Simulation summary

r²SCAN+rVV10 run on Mo2WN (space group P63/mmc) finished: volume of the conventional unit cell = 104.7 Å³, number of atoms in the cell = 8
PBEsol+U run on Rb2MnCl4Br2 (space group I4/mmm) finished: volume of the conventional unit cell (Z = 2) = 499.4 Å³
r2SCAN run on Cu2HgGeTe2S2 (space group Fmm2) finished: volume of the conventional unit cell = 773.1 Å³, number of atoms in the cell = 32
PBEsol run on Ag2CdSiS2Se2 (space group C2) finished: volume of the conventional unit cell (16 atoms) = 370.3 Å³, volume per atom = 23.14 Å³
r2SCAN run on ZnAl2S4 (space group P-42m) finished: volume of the conventional unit cell = 144.1 Å³, number of atoms in the cell = 7
r2SCAN run on LaSb2O4Br (space group P4/mmm) finished: volume of the conventional unit cell = 138.6 Å³, number of atoms in the cell = 8
PBEsol run on CaNi2P2 (space group I4/mmm) finished: volume of the conventional unit cell (Z = 2) = 138.1 Å³
PBEsol run on Fe3Al5 (space group P4/mmm) finished: volume of the conventional unit cell = 98.62 Å³, number of atoms in the cell = 8
PBEsol run on Al3BiAsSb (space group P3m1) finished: volume of the conventional unit cell (Z = 1) = 167.2 Å³, volume per atom = 27.86 Å³
r2SCAN run on MnGa2 (space group P-1) finished: volume of the conventional unit cell = 90.66 Å³, number of atoms in the cell = 6, volume per atom = 15.11 Å³
r2SCAN run on Y4ScIn3 (space group R-3m) finished: volume of the conventional unit cell (hexagonal axes, 24 atoms) = 653.3 Å³, volume per atom = 27.22 Å³
PET-OMat-S (machine-learned potential) run on NbVCr4 (space group F-43m) finished: volume of the conventional unit cell (Z = 4) = 319.0 Å³, volume per atom = 13.29 Å³
r2SCAN run on TiPdPb (space group F-43m) finished: volume of the conventional unit cell = 246.4 Å³, number of atoms in the cell = 12
rev-vdW-DF2 run on PtSi2 (space group Cmce) finished: volume of the conventional unit cell (12 atoms) = 188.6 Å³
PET-OMAD-S (machine-learned potential) run on K3NbO8 (space group I-42m) finished: volume of the conventional unit cell (Z = 2) = 358.9 Å³, volume per atom = 14.96 Å³
r2SCAN run on PtGaSi2 (space group C2/m) finished: volume of the conventional unit cell (16 atoms) = 268.6 Å³
r²SCAN+rVV10 run on arsenic(III) sulfide (As2S3) (space group Pna2_1) finished: volume of the conventional unit cell = 499.6 Å³, number of formula units Z = 4
rev-vdW-DF2 run on LiBH4 (space group I-4) finished: volume of the conventional unit cell = 101.3 Å³, number of formula units Z = 2, volume per atom = 8.440 Å³
PBE run on Sc2Zr3Os4Cl2 (space group P-4m2) finished: volume of the conventional unit cell (11 atoms) = 223.7 Å³
r2SCAN run on EuIr4Al (space group Cmmm) finished: volume of the conventional unit cell = 207.4 Å³, number of formula units Z = 2
r²SCAN+U run on CuZnVO4 (space group R3) finished: volume of the conventional unit cell (hexagonal axes, Z = 18) = 1691 Å³
PBEsol run on Ag5In2Sn2 (space group P-1) finished: volume of the conventional unit cell (Z = 1) = 180.9 Å³
PBE run on ZrHfSi2O8 (space group Cmmm) finished: volume of the conventional unit cell = 252.4 Å³, number of formula units Z = 2
MS-B86bl run on Sr2LaNbO6 (space group R-3) finished: volume of the conventional unit cell (hexagonal axes) = 466.4 Å³, number of formula units Z = 3
CHGNet 0.3.0 (machine-learned potential) run on ordered Mg0.5Zn0.5Se (space group P6_3mc) finished: volume of the conventional unit cell (8 atoms) = 203.6 Å³
r²SCAN+rVV10 run on Ce3HgO (space group Pm-3m) finished: volume of the conventional unit cell (Z = 1) = 117.6 Å³
r²SCAN+rVV10 run on AuSbF2 (space group C2) finished: volume of the conventional unit cell (Z = 36) = 2504 Å³
PBEsol run on wurtzite lithium fluoride (space group P6_3mc) finished: volume of the conventional unit cell = 39.90 Å³, number of atoms in the cell = 4, volume per atom = 9.975 Å³
r2SCAN run on WRu5Al4 (space group P4/mmm) finished: volume of the conventional unit cell = 136.0 Å³, number of atoms in the cell = 10
r2SCAN run on YbSi (space group Cmcm) finished: volume of the conventional unit cell = 183.2 Å³, number of atoms in the cell = 8
PBEsol run on SrCaSi (space group Pnma) finished: volume of the conventional unit cell (12 atoms) = 351.8 Å³, volume per atom = 29.32 Å³
PET-OMAD-S (machine-learned potential) run on Zn2SnTe4 (space group Fmm2) (remark: doubtful: the cell isn't fully relaxed) finished: volume of the conventional unit cell = 863.3 Å³, number of formula units Z = 4